First-principles data

According to r2SCAN+rVV10 and r2SCAN, ordered Mg0.25Hg0.25Cd0.5S (I-42m, #121) has an electron Frohlich coupling of 0.773, an electron polaron binding of 24 meV, an electron polaron mass of 0.21 m_e, a hole Frohlich coupling of 1.74, a hole polaron binding of 54 meV and a mean longitudinal polar phonon of 30 meV.
According to SCAN, Y2BiO2 (I4/mmm, #139) (+1.2% axial strain in the [100] direction) has a density of states within about 0.2 eV of the Fermi level of 0.116 states/eV per atom.
According to HSE06, PbTcO4Cl (Pmn2_1, #31) has a theoretical band gap of 3.74 eV.
At the r2SCAN+rVV10 level, C22H14Cl2F4N6O2Zn (C2, #5) shows an energy above hull of 293 meV/atom, a cohesive energy of 5.11 eV/atom and a density of 1.84 g/cm³.
According to r2SCAN, V3Fe3Sn4 (P4/mmm, #123) has a theoretical band gap of 0.00 eV.
According to r2SCAN+U, V2SiO4 (Pmma, #51) has a volume of 10.6 Å³ per atom.
At the HSE06+SOC level, an In0.1875Ga0.8125P/ZnS0.5Se0.5 heterostructure grown on In0.125Ga0.875P(110) shows a hole barrier from the first layer into the second of 0.714 eV, a theoretical first layer's gap of 2.13 eV and a theoretical second layer's gap of 2.77 eV.
According to r2SCAN+rVV10, BiAlSe (P2_1/m, #11) (T/K = 300) has a median speed (heat carriers along the worst direction) of 0.67 km/s and a median lifetime (heat carriers along the worst direction) of 38 ps.
According to AMSET without the carriers' screening of phonons (r2SCAN's bands fitted to HSE06's, with spin-orbit coupling), ThCoBi (F-43m) (temperature: 900, bands: hse06, carriers: holes, doping: 19) has a Seebeck coefficient with 10¹⁹ holes per cm³ at 900 K by AMSET of 540 μV/K, a peak power factor with holes at 900 K by AMSET of 70.6 μW/(cm K²), a peak power factor with holes at 900 K by AMSET along the best axis of 70.6 μW/(cm K²), a ratio of the best axis's peak power factor with holes at 900 K by AMSET to the worst axis's at that doping of 1.0 and a peak figure of merit with holes at 900 K for an assumed lattice of 2.31.
According to r2SCAN, Ba2V2O7 (P-1, #2) (T/K = 300) has a frequency below which heat is carried in 100 nm grains (50%) of 42 cm-1 and a frequency below which heat is carried in 100 nm grains (90%) of 103 cm-1.
According to r2SCAN, Ti3MoAl (Cmcm, #63) has a states at the Fermi level per eV per atom of its element (Ti 3d) of 1.09, a states at the Fermi level per eV per atom of its element (Mo 4d) of 0.54 and a states at the Fermi level per eV per atom of its element (Al 3p) of 0.36.
At the Boltzmann equation in r2SCAN, with Ba's mass set to 40 level, cubic BaSnO3 (Pm-3m, #221) (temperature: 300, mass of: Ba, mass: 40.0) shows a share of the lattice thermal conductivity that is tunnelling between modes at 300 K by the Boltzmann equation in r2SCAN, with one element's mass changed of 2.54 %, a share of the heat-carrying phonons' scattering that is by four-phonon collisions at 300 K by the Boltzmann equation in r2SCAN, with one element's mass changed of 13.8 %, a free path beyond which half of the heat is carried at 300 K by the Boltzmann equation in r2SCAN, with one element's mass changed of 22.6 nm, a lattice thermal conductivity along a at 300 K by the Boltzmann equation in r2SCAN, with one element's mass changed of 11.26 W/(m K), a lattice thermal conductivity along b at 300 K by the Boltzmann equation in r2SCAN, with one element's mass changed of 11.26 W/(m K) and a lattice thermal conductivity along c at 300 K by the Boltzmann equation in r2SCAN, with one element's mass changed of 11.26 W/(m K).
At the SevenNet-l3i5 (machine-learned potential) level, Ba2Zn3Ag (R-3m, #166) shows a formation energy of -0.15 eV per atom.
At the r2SCAN+U level, NaNdFeWO6 (P2_1, #4) shows a volume of 12.1 Å³ per atom.
According to MS-PBEl, YMgLa2 (Fm-3m) has a formation energy of 0.02 eV per atom.
At the r2SCAN+D3(BJ) level, CBr2Se4 (Pna2_1, #33) (uniaxially strained by +1.5% along [010], zero transverse strain) (remark: doubtful: it relaxed to a cell whose proportions differ from the given one's by over 8%) shows a mean electron effective mass of 0.53 electron masses.
According to r2SCAN, La2NiGa2 (Cmcm, #63) has a density of 6.79 g/cm³, an energy above competing phases of 74 meV/atom, a cohesive energy of 4.21 eV/atom and a states at Fermi level of 0.61 per eV per atom.
At the r2SCAN+SOC level, Sc3MnIn3Ge2 (P-62m, #189) shows a magnetic anisotropy constant of 0.26 MJ/m³ and a magnetic anisotropy energy of 0.29 meV per magnetic atom.
At the r2SCAN level, Y2MoO6 (I4_1/acd, #142) shows a highest polar longitudinal frequency of 916 cm-1.
According to r2SCAN, an antimony-for-silicon substitution (site 3 of 3) in Fe4TiSi3 (P4/mmm, #123) (1 of 12 replaced) has a substitution energy of 3.73 eV.
According to r2SCAN, Mg5Sn6 (Immm, #71) has a reflectance (450 nm) of 45 %, a reflectance (550 nm) of 87 %, a reflectance (633 nm) of 93 % and a reflectance (650 nm) of 93 %.
According to r2SCAN, CsCa(CO3)F (P-62m, #189) has a largest shear thickness coupling k2 of 0.0 %, a largest clamped film e31f of 0.01 C/m² and a largest harvesting figure of 0 GPa.
At the TASK level, Pb2Cd3Se3Te2 (R3m, #160) shows a theoretical band gap of 2.06 eV.
According to HSE06, the calcium–gallium complex (Ca_Al–Ga_Al) in α-Al2O3 (R-3c, #167) has a binding energy (positive if they attract) (Ca_Al(+2) + Ga_Al(0) → Ca_Al–Ga_Al(+2)) of 0.12 eV, a binding energy (positive if they attract) (Ca_Al(+1) + Ga_Al(0) → Ca_Al–Ga_Al(+1)) of 0.05 eV, a binding energy (positive if they attract) (Ca_Al(0) + Ga_Al(0) → Ca_Al–Ga_Al(0)) of 0.07 eV and a binding energy (positive if they attract) (Ca_Al(-1) + Ga_Al(0) → Ca_Al–Ga_Al(-1)) of 0.02 eV.
At the r2SCAN+U+rVV10 level, Mo3SeCl7 (Cm) shows a nearest neighbours (Mo–Cl) of 2.39 Å and a nearest neighbours (Mo–Se) of 2.49 Å.
At the r2SCAN+rVV10 level, ordered WS0.5Te0.5Se (Cm, #8) shows a mean distance from Te to its 3 nearest neighbours of 2.709 Å and a mean distance from Se to its 3 nearest neighbours of 2.530 Å.
According to GW (G0W0 from r2SCAN), Y2Zr2O7 (Fd-3m) has a theoretical band gap of 4.94 eV.
According to r2SCAN with HSE06 band edges, an aluminum vacancy in alpha-AlF3 (in the growth regime where the defect forms most readily) has a formation energy with Fermi level at valence band top (charge +2) of 4.94 eV, a formation energy with Fermi level at valence band top (charge 0) of 7.36 eV, a formation energy with Fermi level at valence band top (charge -1) of 10.33 eV, a formation energy with Fermi level at valence band top (charge -2) of 12.98 eV and a formation energy with Fermi level at valence band top (charge -3) of 19.50 eV.
At the HSE06 level, AgZrF6 (I4/m, #87) (remark: the magnetic order is undecided) shows a net magnetic moment of 0.00 μB per atom.
At the r2SCAN+rVV10 level, Co2NbSe3 (P2_1/m, #11) shows an exfoliation energy of 22.3 meV/Å², an exfoliation energy of 71 meV/atom, a layer ionisation energy of 4.77 eV, a layer electron affinity of 4.59 eV and a layer thickness between outermost nuclei of 3.52 Å.
At the r2SCAN level, Ca8Al3 (P-1, #2) shows a net magnetic moment of 0.05 μB per atom.
According to r2SCAN, LaMgCuAu (F-43m, #216) has a mean Bader charge (La) of 1.42 e, a mean Bader charge (Mg) of 1.43 e, a mean Bader charge (Cu) of -1.05 e and a mean Bader charge (Au) of -1.80 e.